Computed values

BaIrAgGe in P4/nmm | r²SCAN | reflectivity at 450 nm: 36 % | reflectivity at 550 nm: 44 % | reflectivity at 633 nm: 51 % | reflectivity at 650 nm: 51 %
LiPdPtGa in I-4m2 | r²SCAN | electronic density of states N(E_F) with SO coupling: 0.20 per eV per atom
Li2MnCrO4 in C2/c | r2SCAN+U shifted to the HSE06 gap | direct-transition absorption onset at α = 1 × 10⁴ cm⁻¹: 3.24 eV | calculated offset of the absorption onset above the band gap: 0.04 eV | direct-transition absorption onset at α = 10 × 10⁴ cm⁻¹: 3.99 eV | linear absorption coefficient (direct transitions, 589 nm): 0.00 per μm | limiting efficiency of a 0.5-micrometre-thick solar cell based on the direct absorption spectrum: 2.5 %
monoclinic ZnWO4, zinc-on-tungsten antisite | r2SCAN with HSE06 band edges | ε(-3/-4) − E_v: 2.72 eV | E_c − ε(-3/-4): 1.67 eV
MgPt in P4/mmm | r²SCAN | average Bader volume of Mg: 5.0 Å3 | average Bader volume of Pt: 25.9 Å3
NaScP2S6 in Fdd2 | r²SCAN | frequency of the highest phonon mode: 615 cm^-1 | mean phonon frequency: 262 cm^-1 | Debye temp. (from avg. phonon frequency): 502 K | largest gap in the phonon spectrum: 101 cm^-1 | ZPVE: 48.7 meV per atom | constant-volume specific heat (Cv, 298 K): 0.658 kJ/(kg K)
Mg2NbPt9 in P4/mmm | r²SCAN | Nb 4d PDOS per atom integrated over occupied states: 4.1 | barycentre of the filled part of the Nb 4d band referenced to the Fermi energy: -3.81 eV | Pt 5d PDOS per atom integrated over occupied states: 9.0 | barycentre of the filled part of the Pt 5d band referenced to the Fermi energy: -3.49 eV
LaCrTeO6 in P-31c | r²SCAN | calculated energy band gap: 2.8 eV
amorphous Hf0.61Ti0.39O2 | r2SCAN with HSE06's shift (remark: a learned potential made the glass) | calculated Tauc-plot optical bandgap: 4.309 eV | optical constant n at 633 nm: 2.224
Sr4AlNbO8 in P21/c, nitrogen replacing oxygen, 4e (0.05, 0.71, 0.87), under optimal growth conditions for forming this defect | r2SCAN with HSE06 band edges | formation energy at the VBM for charge state +2: -1.19 eV | formation energy at the VBM for charge state +1: 0.44 eV | formation energy at the VBM for charge state 0: 2.02 eV | formation energy at the VBM for charge state -1: 3.81 eV
C17H15NO4 in P1 | r2SCAN+rVV10 | VB1–VB2 splitting: 0.03 eV
HfVSi in I4/mmm | r²SCAN | worst-axis resistivity scaling figure of merit ρ_0 × λ: 27.3 ×10⁻¹⁶ Ω m²
Au9CuAg2 in Cmmm, under an applied pressure of 16 GPa | HSE06 | density of states within about 0.4 eV of the Fermi energy: 0.212 states/eV per atom
LaSeF(10-10)/CaSe(100) | r2SCAN+rVV10 | interface separation energy: 0.703 J m⁻² | minimum distance across the interface d_min: 2.16 Å | interfacial dipole energy: 0.400 eV
La4Rh2Ag in Cc | r²SCAN | V_zz(Ag): 9.69 ×10²¹ V/m² | electric field gradient asymmetry η at the silver nucleus: 0.52
CrFe14Ir in Cmmm | r2SCAN with spin–orbit coupling | spin contribution to the magnetization: 2.12 T